* Sc3MgC (Pmmm): r²SCAN Sc-3d N(EF) per eV per Sc atom 0.58, C-2p N(EF) per eV per C atom 0.059
* Rh4 Sb4 Sr3 (I4̄3m): r²SCAN Sr-4d N(EF) per eV per Sr atom 0.25, Rh-4d N(EF) per eV per Rh atom 0.65, Sb-5s N(EF) per eV per Sb atom 0.026, Sb-5p N(EF) per eV per Sb atom 0.36